Simulation summary

| Compound | Space group | Case | Theory | Remark | Result |
|---|---|---|---|---|---|
| Co₂WSi₃ | P4̄m2 | - | PET-OMat-S (machine-learned potential) | without LO-TO splitting | highest Γ-point phonon frequency 386 cm-1 |
| K₂CoSe₂ | Ibam | - | r2SCAN+rVV10 | - | u_rms(Se) along a at 298 K 0.143 Å; Se rms displacement from equilibrium along b, ⟨u_b²⟩^(1/2), at 298 K 0.136 Å; rms vibrational amplitude of selenium in the c direction at 298 K 0.121 Å |
| BeCdSi₂P₄ | I4̄ | - | DFT-r2SCAN | - | B/G 1.62; compressional wave velocity 7.05 km s⁻¹; speed of sound (transverse waves) 4.10 km s⁻¹; average acoustic velocity 4.55 km s⁻¹; Debye temperature TD 509 K; amorphous limit of the lattice thermal conductivity 1.2 W/m·K |
| Ca₂ScO₃ | Immm | - | DFT-r2SCAN | metallic, and in good metals electrons carry most of the heat | electronic thermal conductivity from the Wiedemann–Franz law at 300 K 31 W/m·K; B/G 1.44; compressional wave velocity 8.37 km s⁻¹; speed of sound (transverse waves) 5.03 km s⁻¹; average acoustic velocity 5.56 km s⁻¹; Debye temperature TD 711 K; amorphous limit of the lattice thermal conductivity 1.9 W/m·K |
| AlBAs2 | P-4m2 | - | DFT-PBEsol | - | lowest zone-center optical phonon frequency (negative if imaginary) 116.1 cm-1; κl,avg (300 K) 74.81 W/m·K; lattice thermal conductivity κ⊥ (normal to c) at 300 K 79.57 W/m·K; c-axis κ_lat at 300 K 65.28 W/m·K; mean κ_lat of the monoisotopic crystal at T = 300 K 75.87 W/m·K |
| CaP₂N₄ | Cc | - | DFT-r2SCAN | - | dimensionless Fröhlich coupling strength for electrons 2.34; electron polaron binding energy Ep 176 meV; electron polaron effective mass 1.7 m_e; αh 3.00; hole polaron stabilization energy 225 meV; effective mass of the hole polaron 3.1 m_e |
| Ba₂CuGa₃Sn₄ | P4̄m2 | - | DFT-r2SCAN | - | number of electrons in occupied 4p states per Ga atom 2.3; EF-referenced center of mass of the occupied Ga 4p partial DOS -3.71 eV; number of electrons in occupied 5s states per Sn atom 1.4; EF-referenced center of mass of the occupied Sn 5s partial DOS -7.40 eV; number of electrons in occupied 5p states per Sn atom 2.9; EF-referenced center of mass of the occupied Sn 5p partial DOS -2.96 eV |
| CuRuTeO6 | C2/c | at 600 K | DFT-r2SCAN | - | frequency below which phonons contribute 50% of κL in 100 nm grains 75 cm-1; frequency below which phonons contribute 90% of κL in 100 nm grains 260 cm-1 |
| CaBi2O6 | P-31m | - | DFT-r2SCAN | - | mean Ca Bader volume 12.7 Å³; mean Bi Bader volume 12.7 Å³; mean O Bader volume 15.7 Å³ |
| LaFe₂SiC | Cmcm | - | DFT-r2SCAN | - | calculated density 6.40 g/cc |
| Ba2Au12Ga7 | P-3 | - | DFT-r2SCAN | - | formation enthalpy -0.39 eV/atom |
| bixbyite indium sesquioxide | - | F substitutional on O neighboring a Hf substitutional on In | DFT-HSE06 | - | μ_spin(q = +2) 0 Bohr magnetons |
| thallium(I) hexafluorophosphate | R3̄m | - | DFT-r2SCAN | - | mean Tl Bader volume 30.1 Å³; mean P Bader volume 2.1 Å³; mean F Bader volume 14.4 Å³ |
| Ba₃MgTaNbO₉ | P3m1 | T = 600 K | DFT-r2SCAN | - | median free path ℓ of the phonons that carry heat 13 nm; v_median of heat-carrying phonons 2.9 km s⁻¹; median heat-carrier lifetime 4.3 ps |
| Hf₆CN₅ | C2/m | - | anisotropic Eliashberg theory in r2SCAN | - | anisotropic Migdal–Eliashberg critical temperature Tc calculated with r²SCAN 4.1 K |
| Rh3Cu2Ag2 | Cmcm | - | DFT (LDA) | - | computed electronic band gap 0.00 eV |
| ZrNi₃ (0001) [P6₃/mmc] on an YZn (111) [Pm3̄m] substrate | - | - | r2SCAN+rVV10 | - | ideal work of separation (W_sep) 3.81 J m⁻²; minimum interfacial distance 2.43 Å; contact potential difference (CPD) 0.86 eV |
| CrAsSe | P2₁3 | - | DFT-r2SCAN | - | formation enthalpy -0.52 eV/atom |
| La₃BiTe₂ | P3̄m1 | - | r2SCAN+rVV10 | - | volume-normalised absorption cross-section of a small spherical particle in water over 400–700 nm 13 μm²/μm³; volume-normalised absorption cross-section of a small spherical particle in water over 700–1350 nm 17 μm²/μm³ |
| NaLiAlTi(PO₄)₃ | C2 | - | DFT-r2SCAN | - | principal EFG component Vzz at the Na site -1.74 ×10²¹ V/m²; EFG asymmetry parameter η at the Na site 0.51; absolute value of the nuclear quadrupole coupling constant of sodium 4.38 MHz; Na NQR frequency ν_NQR (highest line) 2.29 MHz; principal EFG component Vzz at the Li site 0.26 ×10²¹ V/m²; EFG asymmetry parameter η at the Li site 0.76 |
| tristrontium diarsenide | Pnma | neutral Sr vacancy, 4c position, (x, y, z) = (0.37, 0.25, 0.94), strontium-rich environment | r2SCAN+rVV10 | - | formation energy before relaxation 4.68 eV |
| BaGeF6 | R-3m | K on Ba's site, in the growth that favours it most | r2SCAN with HSE06 band edges | further charges may be stable | formation energy (charge 0, Fermi level at VBM) 0.97 eV; formation energy (charge -1, Fermi level at VBM) 3.00 eV |
| CuScZrS₄ | Imma | - | HSE06 + spin-orbit coupling | - | undoped a-axis Seebeck coefficient at 600 K -120 uV/K; undoped a-axis Seebeck coefficient at 900 K -88 uV/K; undoped b-axis Seebeck coefficient at 600 K -280 uV/K; undoped b-axis Seebeck coefficient at 900 K -164 uV/K; Seebeck coefficient Sc of the undoped material at 600 K -77 uV/K; Seebeck coefficient Sc of the undoped material at 900 K 8 uV/K |
| NaDyNiWO₆ | P2₁ | - | DFT-HSE06 | - | optical dielectric constant 4.29; refractive index (RI) 2.07; optical birefringence 0.060; below-bandgap Fresnel reflectance 0.122; electronic dipole polarizability 14.1 Å³ per formula unit |
| Hf₄Al₂CN | P3̄m1 | - | DFT-r2SCAN | - | volume-normalised absorption cross-section of a small spherical particle in water over 400–700 nm 14 μm²/μm³; volume-normalised absorption cross-section of a small spherical particle in water over 700–1350 nm 6.5 μm²/μm³ |
| film of Cr₃C₂ (001) [Pnma] on CaO (100) [Fm3̄m] | - | - | r2SCAN+rVV10 with HSE06 band edges | this method failed a lab check: a barrier's change between two metals on one substrate | n-type SBH 1.54 eV; p-type SBH 3.78 eV |
| CsNdCuTe₃ | Cmc2₁ | - | optB86b-vdW | - | calculated density 5.96 g/cc; energy above the convex hull of competing phases 47 meV/atom; DOS at EF 0.50 per eV per atom |
| zinc-blende magnesium sulphide | - | - | DFT-r2SCAN | - | computed smallest direct gap 4.14 eV |
| MnPd₂Cu | P4/mmm | - | DFT-r2SCAN | - | C11 220 GPa; C12 99.4 GPa; C13 145 GPa; C33 186 GPa; C44 97.5 GPa; C66 66.8 GPa |
| Sr₂HoMoO₆ | P2₁/c | - | r2SCAN+U and HSE06 | - | highest longitudinal-optic (LO) polar mode frequency 731 cm-1 |
| HfRhPtGa | I4̄m2 | - | DFT-r2SCAN | - | K0 206 GPa |
| KRuInH₆ | P312 | - | DFT-r2SCAN | - | computed electronic band gap 2.40 eV |